{"formula": "PbLa3BiO4(SO4)S2", "sg": "No. 9", "xc": "HSE06 with spin-orbit coupling", "offset of the smallest direct gap above the band gap from the HSE06 hybrid functional with spin-orbit interaction [eV]": 0.00}